DFT results

Experimentally, Cu (Fm-3m) has a work function of 4.5 eV (photoelectric).
Task: estimate the DFT (r2SCAN) result for the (321) surface plane of bcc copper.
Answer: work function φ 4.6 eV

Q: What does DFT (r2SCAN) give for the (111) surface plane of orthorhombic Fe₃Pd₅ (Cmmm, no. 65)?
A: The work function φ is 4.4 eV.

Task: estimate the DFT (r2SCAN) result for the (100) surface plane of cubic ZrNi₄In (F4̄3m, no. 216) (top layer a half-occupied layer of Zr, then 2 Ni).
Answer: work function φ 3.8 eV

Task: estimate the DFT (r2SCAN) result for the (100) surface plane of cubic Nb₃Zn₃N (Fd3̄m, no. 227).
Answer: work function φ 3.4 eV

Q: What does DFT (r2SCAN) give for the (111) surface of HfRh3 (Pm-3m) (ending in HfRh3 over HfRh3)?
A: The work function φ is 4.5 eV.

Q: What does DFT (r2SCAN) give for the (010) surface of Ba2Cu3P4 (Ibam) (ending in Ba over P)?
A: The work function φ is 2.4 eV.

Task: estimate the DFT (r2SCAN) result for the (001) surface plane of tetragonal Pt₅SnSi (P4/mmm, no. 123) (top layer 2 Pt, then Si).
Answer: work function φ 5.5 eV

Q: What does DFT (r2SCAN) give for the (100) surface plane of orthorhombic Sr₃InAlSi₂ (Imm2, no. 44) (8.5 Å slab)?
A: The work function φ is 3.2 eV.